DFT results

r²SCAN gives 4H-SiC with an a-Zr0.7Y0.3O1.85 overlayer (remark: a learned potential made the glass) an insulator density of 5.162 g/cm³ and an insulator's optical permittivity of 4.233.

r²SCAN predicts that amorphous Mg0.9P0.1O1.15 on GaN (remark: a learned potential made the glass) has an insulator density of 2.793 g/cm³ and an insulator's optical permittivity of 2.703.

r²SCAN gives amorphous Zn0.9Ga0.1O0.76N0.19 on GaN (remark: a learned potential made the glass) an insulator density of 5.227 g/cm³ and an insulator's optical permittivity of 4.895.

r²SCAN gives Ge with an a-ZrO1.45N0.36 overlayer (remark: a learned potential made the glass; this method failed its lab check) an insulator density of 5.311 g/cm³ and an insulator's optical permittivity of 5.245.

r²SCAN gives 4H-SiC with an a-Mg2Ta2O7 overlayer (remark: a learned potential made the glass) an insulator density of 5.99 g/cm³ and an insulator's optical permittivity of 3.49.

r²SCAN gives single-layer WS2 with an a-B0.8P0.2O1.7 overlayer (remark: a learned potential made the glass; this method failed its lab check) an insulator density of 1.736 g/cm³ and an insulator's optical permittivity of 1.972.

r²SCAN gives 4H-SiC with an a-Sn0.8La0.2O1.9 overlayer (remark: a learned potential made the glass) an insulator density of 6.103 g/cm³ and an insulator's optical permittivity of 3.932.

r²SCAN predicts that Ge7Sn with an a-Ge0.7Si0.3O2 overlayer (remark: a learned potential made the glass; this method failed its lab check) has an insulator density of 3.104 g/cm³ and an insulator's optical permittivity of 2.358.

r²SCAN gives 4H-SiC with an a-Sc2Sn2O7 overlayer (remark: a learned potential made the glass) an insulator density of 4.872 g/cm³ and an insulator's optical permittivity of 3.879.

r²SCAN predicts that AlGaAs2 with an a-Al2Hf2O7 overlayer (remark: a learned potential made the glass; this method failed its lab check) has an insulator density of 6.537 g/cm³ and an insulator's optical permittivity of 3.517.

r²SCAN predicts that amorphous BeO on SiGe (remark: a learned potential made the glass; this method failed its lab check) has an insulator density of 2.383 g/cm³ and an insulator's optical permittivity of 2.650.

r²SCAN gives GaN with an a-Zr0.8Sr0.2O1.1N0.47 overlayer (remark: a learned potential made the glass) an insulator density of 5.103 g/cm³ and an insulator's optical permittivity of 5.008.

r²SCAN gives Ge with an a-Sc0.7Zr0.3ON0.43 overlayer (remark: a learned potential made the glass; this method failed its lab check) an insulator density of 4.227 g/cm³ and an insulator's optical permittivity of 5.206.

r²SCAN gives amorphous Si0.5Zr0.5O1.45N0.36 on InAs (remark: a learned potential made the glass; this method failed its lab check) an insulator density of 3.776 g/cm³ and an insulator's optical permittivity of 3.594.

r²SCAN predicts that amorphous Ta0.7Sr0.3O2.05 on Ge (remark: a learned potential made the glass; this method failed its lab check) has an insulator density of 6.343 g/cm³ and an insulator's optical permittivity of 3.508.

r²SCAN predicts that Ge with an a-Ga2Si2O7 overlayer (remark: a learned potential made the glass; this method failed its lab check) has an insulator density of 3.171 g/cm³ and an insulator's optical permittivity of 2.478.